Computed values

When CuCaN (P4₂/mmc) (ion: Ca, by: vacancy, directions: 1) is calculated with r2SCAN (on a learned potential's structures, which DFT didn't relax again where its forces were small, with any size correction from that potential's own relaxations), the E_m(V_Ca) along the lowest-barrier path is 1.21 eV.